First-principles data

With r2SCAN, we obtain for Y2Si (space group Pnma) a Vzz(Si) of 1.72 ×10²¹ V/m² and a ηQ(Si) of 0.74.
Calculations on C₁₂H₁₀N₂O₅Pb (space group No. 9) with r²SCAN+SOC yield a spin splitting of the valence band of 3 meV and a spin-orbit-induced spin splitting in the conduction band of 2 meV.
With AMSET without the carriers' screening of phonons (r²SCAN's bands fitted to HSE06's, with spin-orbit coupling), we obtain for MgHg₃S₄ (space group No. 121) (temperature: 900, bands: hse06, carriers: electrons, doping: 19) a Seebeck coefficient calculated with AMSET at 900 K and an electron concentration of 10¹⁹ cm⁻³ of -208 uV/K, a maximum n-type power factor at 900 K (AMSET) of 3.1 μW/(cm K²), an AMSET power factor at 900 K and optimal electron doping along the most favourable axis of 3.2 μW/(cm K²), an AMSET n-type PF_best/PF_worst at 900 K and the optimal doping for the best axis of 1.0 and a zT_max (n-type, 900 K, assumed κ_lat) of 0.23.
Calculations on Sn on Sb's site in Na3SbO3 (space group I-43m) with r²SCAN with HSE06 band edges (remark: further charges may be stable) yield an acceptor level (−1/0) above Ev of 2.13 eV and an acceptor level (−1/0) below Ec of 1.96 eV.
With r²SCAN+rVV10, we obtain for non-crystalline Ge₄₁Sb₂₅Se₃₄ (remark: a learned potential made the glass; its conductivities tend to be high) a minimum thermal conductivity κ_min at 300 K from the Cahill model of 0.37 W m⁻¹ K⁻¹, a high-temperature minimum thermal conductivity (Cahill model) of 0.38 W m⁻¹ K⁻¹, a longitudinal elastic wave speed of 2.91 km s⁻¹ and a transverse sound speed cT of 1.63 km s⁻¹.
Calculations on a sheet of VMoNbS6 (space group Cm) (1 layer) with r²SCAN+D3(BJ) yield a cleavage energy of 0.5 J/m².
Calculations on a-B₅Co₇₁Mo₆P₁₈ with r2SCAN (remark: a learned potential made the glass) yield a vibrational specific heat (harmonic, T = 500 K) of 0.444 J/(g K) and a vibrational specific heat (harmonic, T = 600 K) of 0.450 J/(g K).
Calculations on Ti₄NiRh (space group No. 123) with r2SCAN yield a real relative permittivity (n² − k²) at 633 nm of 1.7 and an imaginary part of the dielectric function at 633 nm of 30.
With r²SCAN+rVV10, we obtain for Tl2Np2TiSe6 (space group C2/m) a nearest-neighbour bond length d(Ti–Se) of 2.62 Å, a nearest-neighbour bond length d(Np–Se) of 2.89 Å and a nearest-neighbour bond length d(Tl–Se) of 3.21 Å.
With r2SCAN, we obtain for FeCoIrAl (space group No. 216) an ε2 at 3 eV excluding the intraband (Drude) term of 17 and an ε2 at 5 eV excluding the intraband (Drude) term of 8.1.
Calculations on LaAuGe₃ (space group No. 107) with r2SCAN yield a mean atoms-in-molecules (AIM) charge on La of 1.61 e, a mean atoms-in-molecules (AIM) charge on Au of -0.93 e and a mean atoms-in-molecules (AIM) charge on Ge of -0.23 e.
With r2SCAN, we obtain for LaSi₃N₅(100) surface (space group No. 19) (outermost layer La (out of La₂Si₆), subsurface N (out of 3 N), N, 2 N (out of 3 N), N, LaSi₆ (out of La₂Si₆) and N, from the bulk band edges) a surface EA of 0.8 eV.
With r²SCAN with HSE06 band edges, we obtain for Ni vacancy in SrMgNiH4 (space group P213) (in equilibrium with the phases into which the crystal would decompose) (remark: further charges may be stable) a defect formation enthalpy with the Fermi energy at midgap of 0.73 eV.
Calculations on TiTaWRh (space group F-43m) with r2SCAN yield a 400–700 nm absorption cross section per volume of a sphere in water in the small-particle limit of 7.9 μm²/μm³ and a 700–1350 nm absorption cross section per volume of a sphere in water in the small-particle limit of 3.0 μm²/μm³.
Calculations on MnAu2 (space group Pnma) with r2SCAN yield a Vzz(Mn) of 1.06 ×10²¹ V/m², a ηQ(Mn) of 0.94, a modulus of the manganese nuclear quadrupole coupling e²Qq/h of 8.46 MHz and a highest-frequency Mn NQR line of 2.26 MHz.
With r²SCAN+DMFT at 600 K with a fixed double counting, paramagnetic, we obtain for Co₄Ni₄Pd (space group No. 139) a DMFT-calculated electronic gap of the paramagnet of 0.0 eV, a largest single-axis instantaneous local moment from dynamical mean-field theory of 1.60 μB and a largest PM-state long-lived site magnetic moment along one axis calculated with DMFT of 0.74 μB.